Calculated properties

PBEsol run on Ag2HgSiSe2Te2 (space group No. 8), Cm atomic arrangement with 50% mixed pairs finished: total energy with respect to the Fmm2-ordered phase = -1.867 meV atom⁻¹